HSE06+D3 gives Y2MoTe3O12 (Pnma) a conventional cell volume (Z = 4) of 981.4 Å³ and a volume per atom of 13.63 Å³.
AM05 predicts that AgScZr2 (P4mm) has a unit-cell volume of 83.67 Å³ and a number of atoms in the cell of 4.
HSE06+D3 predicts that CAuClSe (Cmcm) has a conventional cell volume of 472.6 Å³ and a number of atoms in the cell of 16.
r²SCAN+rVV10 predicts that Pb2BiNbO6 (P4/mmm) has a cell volume of 150.2 Å³ and a number of atoms in the cell of 10.
GGA-PBEsol gives cesium metaphosphate (Immm) a volume of the conventional unit cell (20 atoms) of 430.8 Å³ and a volume per atom of 21.54 Å³.
r²SCAN predicts that Cu15O8 (R-3m) has a unit cell volume (hexagonal axes) of 877.0 Å³, a number of formula units Z of 3 and a volume per atom of 12.71 Å³.
r²SCAN+rVV10 gives NaSe2F2 (C2/m) a volume of the conventional unit cell (Z = 2) of 178.1 Å³ and a volume per atom of 17.81 Å³.
r²SCAN predicts that RbOH·H2O (Cmc2_1) has a unit cell volume (Z = 4) of 275.3 Å³ and a volume per atom of 11.47 Å³.
r²SCAN gives HfZr2SiC4 (P3m1) a unit-cell volume (Z = 1) of 118.6 Å³.
HSE gives Ba2TiSi2O8 (P4bm) a cell volume (26 atoms) of 383.0 Å³.
r²SCAN+SOC gives IrRh3 (Cmmm) a volume of the conventional unit cell of 110.8 Å³ and a number of atoms in the cell of 8.
GGA-PBEsol gives BaCaTi2O6 (Amm2) a unit cell volume of 241.4 Å³ and a number of atoms in the cell of 20.
r²SCAN+rVV10 gives hexagonal potassium bismuthide (P6_3/mmc) a volume of the unit cell (Z = 2) of 353.0 Å³.
PET-OMAD-S (machine-learned potential) gives Pb2SeTe (R-3m) a volume of the unit cell (hexagonal axes) of 370.3 Å³, a number of formula units Z of 3 and a volume per atom of 30.86 Å³.
DFT-LDA gives γ-CuTi-type TiAg a cell volume V (Z = 2) of 64.68 Å³ and a volume per atom of 16.17 Å³.
r²SCAN+SOC predicts that Sc2RuSn (P4/mmm) has a unit cell volume of 78.07 Å³ and a number of formula units Z of 1.